r2SCAN meta-GGA predicts that tetragonal La2Rh4SnP3 [P-4m2] has a La 5d PDOS at E_F (states/eV/La atom) of 0.70, a La 4f PDOS at E_F (states/eV/La atom) of 0.11, a Rh 4d PDOS at E_F (states/eV/Rh atom) of 0.77, a Sn 5s PDOS at E_F (states/eV/Sn atom) of 0.12, a Sn 5p PDOS at E_F (states/eV/Sn atom) of 0.36 and a P 3p PDOS at E_F (states/eV/P atom) of 0.43. rev-vdW-DF2 gives trigonal ordered Hf0.6Ti0.4Se1.4Te0.6 [P3m1] an average volume per atom of 25.2 Å^3/atom. r2SCAN meta-GGA gives cubic YB6 [Pm-3m] a near-Fermi-level density of states (DOS, window half-width ≈ 0.2 eV) of 0.118 states/eV per atom. r2SCAN meta-GGA gives tetragonal Sc5P4Se [I4/m] a phonon-limited resistivity at 300 K along the most conductive direction (r2SCAN) of 13.97 μΩ cm. r2SCAN meta-GGA gives orthorhombic YAl [Cmcm] a slope of ln(magnetic moment) vs. ln(volume) of -0.80 and a B of 63.2 GPa. r2SCAN meta-GGA predicts that hexagonal Sc3BiP2 [P63/mmc] (remark: metallic, and in good metals electrons carry most of the heat) has a ratio of bulk modulus to shear modulus of 1.93, a longitudinal speed of sound of 5.30 km/s, a transverse sound velocity of 2.94 km/s, a mean sound velocity v_m of 3.27 km/s, a T_D of 352 K and a κ_ph,min of 0.81 W m⁻¹ K⁻¹. r2SCAN meta-GGA gives tetragonal CsNaPdH2 [I4mm] an average volume per atom of 22.5 Å^3/atom. HSE06 hybrid DFT predicts that Mg_{Si}–v_{O} in alpha-quartz SiO2 has a magnetic moment (q = +1) of 1 μ_B, a magnetic moment (q = 0) of 0 μ_B, a magnetic moment (q = -1) of 1 μ_B and a magnetic moment (q = -2) of 0 μ_B. SevenNet-l3i5 (machine-learned potential) gives Mn2CoGa [F-43m] a softest optical mode frequency at q = 0 (negative if unstable) of 18.64 cm-1. LAK gives tetragonal CoCuAl2 [I4/mmm] (-1% uniaxial strain along [110]) a near-Fermi-level density of states (DOS, window half-width ≈ 0.2 eV) of 0.472 states/eV per atom. r2SCAN meta-GGA gives Lu3Sc4MgIr8 [Pm-3m] a mass density of 13.78 g/cc, a signed distance to the hull of all other phases (positive above) of 16 meV/atom, an E_coh per atom of 6.48 eV per atom and a Fermi-level density of states of 0.18 per eV per atom. r2SCAN meta-GGA predicts that a random alloy of Ag1.5Cu0.5ZnSiS4 [Pc] has an enthalpy of formation of -0.62 eV per atom. HSE06 hybrid DFT gives monoclinic K2ReBr4Cl2 [C2/m] a calculated E_g^dir of 2.81 eV. r2SCAN + spin-orbit coupling predicts that Ag2CdGeTe2Se2 [C2] (remark: The undoped crystal's own electrons and holes change the coefficient by 10 μV/K or more up to 10¹⁹ per cm³ at 600 K and up to 10²⁰ at 900 K, and the second set's often at heavier doping and lower temperature too. Those values, of which some even have their sign reversed, hang on the gap, and on giving electrons and holes the same relaxation time. r2SCAN usually makes a gap too narrow. HSE06 gives these bands a gap of 0.67 eV) has a thermoelectric power of the undoped crystal at 300 K of -320 uV/K, a thermoelectric power of the undoped crystal at 600 K of -168 uV/K and a thermoelectric power of the undoped crystal at 900 K of -122 uV/K. r2SCAN with HSE06 band edges predicts that the point defect K_{Ba} in 2H-BaNiO3 [P63/mmc] (in the growth that favours it most) (remark: further charges may be stable) has a formation energy with the Fermi level at midgap of 0.85 eV. r2SCAN meta-GGA gives FeB-type ZrSi a phonon cutoff frequency of 405 cm-1, an average phonon frequency of 253 cm-1, a θ_D (from mean phonon frequency) of 485 K, a width of the largest phonon bandgap of 73 cm-1, a vibrational zero-point energy of 47.0 meV/atom and a gravimetric heat capacity at constant volume (298 K) of 0.366 kJ/(kg K).